Calculated properties

IrAl₂ (space group Fm3̄m, #225)
functional: PET-OMAD-S (machine-learned potential)
formation energy from the elements: -0.61 eV per atom

Sc2Ni3Zn2 (space group R-3m)
functional: DFT-r2SCAN
formation energy from the elements: -0.37 eV per atom

Sc₂Ag₃Sb₃ (space group Cmcm, #63)
functional: r2SCAN+rVV10
formation energy from the elements: -0.53 eV per atom

Hf₄CN₃ (space group Pm3̄m, #221)
functional: DFT-r2SCAN
formation energy from the elements: -1.76 eV per atom

SrZnTeO₅ (space group C2/c, #15)
functional: DFT-r2SCAN
formation energy from the elements: -1.90 eV per atom

Li₄Fe₃Cr₃Nb₂O₁₆ (space group Cm, #8)
functional: r2SCAN+U
formation energy from the elements: -2.37 eV per atom

SrNi₂TeO₆ (space group R3, #146)
functional: r2SCAN+U
formation energy from the elements: -1.68 eV per atom

Mn₂FeGe₅ (space group P4̄n2, #118)
functional: DFT-r2SCAN
formation energy from the elements: 0.07 eV per atom

MgZn₆O₇ (space group R3m, #160)
functional: PBEsol+D3(BJ)
remark: doubtful: it includes the strain energy of another functional's geometry
formation energy from the elements: -1.66 eV per atom

rutile NiF₂ (space group P4₂/mnm, #136)
functional: PBE+U
formation energy from the elements: -2.34 eV per atom
measured: formation enthalpy = -651.4 kJ/mol (298 K)

NbPd4Al5 (space group P4/mmm)
functional: DFT-r2SCAN
formation energy from the elements: -0.79 eV per atom

Ag₂CdGeSe₃Te (space group Cm, #8)
functional: optB88-vdW
remark: doubtful: it includes the strain energy of another functional's geometry
formation energy from the elements: -0.18 eV per atom

ordered Cr₂Ga₀.₅Al₀.₅ (space group Cmmm, #65)
functional: DFT-r2SCAN
formation energy from the elements: -0.11 eV per atom

BaOsAsO₆ (space group P312, #149)
functional: DFT-PBEsol
remark: not the ground state; doubtful
formation energy from the elements: -1.67 eV per atom

Hf₅ZnSn₃ (space group P6₃/mcm, #193)
functional: DFT-r2SCAN
formation energy from the elements: -0.45 eV per atom

La₄As₃S (space group R3̄m, #166)
functional: r2SCAN+rVV10
formation energy from the elements: -2.01 eV per atom

CuAl5Se8 (space group F-43m)
functional: DFT-PBEsol
formation energy from the elements: -0.77 eV per atom

La₂Ir₃PtSi₄ (space group P4̄m2, #115)
functional: DFT-r2SCAN
formation energy from the elements: -1.09 eV per atom

Ta₃Ir₂PdGaAlIn (space group Pm, #6)
functional: PET-OMAD-S (machine-learned potential)
formation energy from the elements: -0.47 eV per atom

BaAs₂B₂O₇ (space group R32, #155)
functional: MS-PBEl
formation energy from the elements: -2.10 eV per atom

Rb₂NpI₂Br₄ (space group I4/mmm, #139)
functional: r2SCAN+U
formation energy from the elements: -1.71 eV per atom

CdAu₄As₂ (space group R3̄m, #166)
functional: DFT (LDA)
formation energy from the elements: 0.14 eV per atom

La₂AgIn (space group Pmm2, #25)
functional: DFT-r2SCAN
formation energy from the elements: -0.44 eV per atom

MgZn₃Se₃Te (space group P3m1, #156)
functional: DFT-r2SCAN
formation energy from the elements: -0.90 eV per atom